DFT results

[PBE0-1/3] tetragonal CaTl₂SiSe₄ (space group I4̄2m): cell volume V = 455.5 Å³, number of atoms in the cell = 16
[HSE06] monoclinic Ba₂IrO₄ (space group P2/m): unit-cell volume (7 atoms) = 133.7 Å³
[HSE06] tetragonal Ta₂VCu (space group P4₂/mmc) (remark: doubtful): volume of the conventional unit cell = 127.3 Å³, number of atoms in the cell = 8, volume per atom = 15.92 Å³
[r2SCAN+rVV10] hexagonal BaBeSiO₄ (space group P6₃): conventional cell volume = 179.9 Å³, number of atoms in the cell = 14, volume per atom = 12.85 Å³
[r2SCAN] rhombohedral B₆P (space group R3̄m): conventional cell volume (hexagonal axes) = 366.0 Å³, number of formula units Z = 6
[r2SCAN] Ba3AlO5 (space group I4/mcm): cell volume = 609.8 Å³, number of formula units Z = 4
[r2SCAN] tetragonal SrYAu (space group P4/nmm): unit cell volume (Z = 2) = 193.4 Å³
[r2SCAN] tetragonal Ti₅Si₄ (space group P4₁2₁2): volume of the unit cell = 543.2 Å³, number of atoms in the cell = 36, volume per atom = 15.09 Å³